{"formula": "Cs3F6Ga", "sg": "R-3, No. 148", "case": "oxygen replacing fluorine, 1 in every 24 substituted", "xc": "r2SCAN+rVV10", "total magnetic moment per cell [μB]": 1, "largest local spin magnetic moment μ_spin [μB]": 0.838}
{"formula": "Bi2O10Se3", "sg": "C2/c, No. 15", "case": "bromine replacing selenium (4-fold site), 1 in every 6 substituted", "xc": "PBEsol", "total magnetic moment per cell [μB]": 1, "largest local spin magnetic moment μ_spin [μB]": 0.088}